Computed values

According to r2SCAN+rVV10, PrHgSn₂ [P4/mmm] has a unit cell volume of 103.3 Å³ and a number of formula units Z of 1.
According to r2SCAN+rVV10, Cr₂S₂ClI [Pmm2] has a unit cell volume of 136.5 Å³ and a number of formula units Z of 1.
According to PET-OMat-S (machine-learned potential), AuAg₃ [C2/m] has a unit cell volume of 142.7 Å³ and a number of formula units Z of 2.
According to MACE-MPA-0 (machine-learned potential), LaTiAl₂O₆ [I4̄2m] has a unit cell volume (20 atoms) of 205.3 Å³ and a volume per atom of 10.26 Å³.
According to r2SCAN+rVV10, HP-Bi₂O₃ [P31c] has a unit cell volume (20 atoms) of 309.8 Å³.
According to DFT-PBEsol, Cd₂HgO₃ [C2/m] has a unit cell volume of 322.9 Å³ and a number of atoms in the cell of 24.
According to DFT (LDA), Sc₆C [P3̄1m] has a unit cell volume of 143.5 Å³ and a number of formula units Z of 1.
At the DFT-PBEsol level, HfPdCuGe2 [I-4m2] shows a unit cell volume (10 atoms) of 156.8 Å³.
According to r2SCAN+SOC, VMoCu₂Al₂ [P4mm] has a unit cell volume of 81.94 Å³ and a number of formula units Z of 1.
At the DFT (r2SCAN) level, Na₂CdSnTe₄ [I4̄] shows a unit cell volume (Z = 2) of 613.9 Å³ and a volume per atom of 38.37 Å³.
At the PBE0 level, CsCl-type CsBr shows a unit cell volume of 82.36 Å³ and a number of formula units Z of 1.
According to r2SCAN+rVV10, Sb2SeS2 [Pnma] has a unit cell volume of 563.2 Å³ and a number of formula units Z of 4.
According to PET-MAD-S 1.6 (machine-learned potential), Mg2Cd2Hg2Te3S3 [C2] has a unit cell volume (Z = 2) of 704.2 Å³ and a volume per atom of 29.34 Å³.
At the SevenNet-0 (machine-learned potential) level, BaReF₆ [R3̄m] shows a unit cell volume (hexagonal axes, Z = 3) of 371.8 Å³.
According to DFT (LDA), Na₂ZnSnO₄ [C2/m] has a unit cell volume of 177.0 Å³ and a number of atoms in the cell of 16.
At the DFT (LDA) level, SbSBr [C2/m] shows a unit cell volume (Z = 4) of 302.8 Å³.